crystal; space group; theory; remark; formation energy E_f at the RPA level [eV/atom]
Zr2CN4; Immm, No. 71; the RPA on formation and cohesion (on r²SCAN's orbitals); from hcp Zr; -1.07